Within DFT-PBEsol, the BaFeCoP₂ (100) surface (space group I4̄m2, no. 119) (slab thickness = 3.7 Å) is found to have an electronic density of states near the Fermi level (within about 0.2 eV) of 0.931 states/eV per atom, a near-E_F spin polarization of -5.54 % and a largest local spin magnetic moment μ_spin of 1.785 μ_B.

In3Sn5 (space group Pmmm) was studied in MS-PBEl, where its electronic density of states near the Fermi level (within about 0.2 eV) equals 0.469 states/eV per atom.

Within vdW-DF2, Lu2In2S (space group R-3m) (on the lattice of Sc2In2S) is found to have an electronic density of states near the Fermi level (within about 0.2 eV) of 0.580 states/eV per atom.

the La₂Cu₃Al (101̄0) surface (space group P6₃/mmc, no. 194) (slab thickness = 9.6 Å) was studied in vdW-DF2, where its electronic density of states near the Fermi level (within about 0.2 eV) equals 0.788 states/eV per atom.